r2SCAN+rVV10 gives BeMgC4 (Cmmm) (remark: doubtful: the cell and its end members may not have kept one structure) an energy of mixing ΔE_mix (reference states: MgC2 and BeC2, both in space group P42/mnm) of -0.355 meV/atom.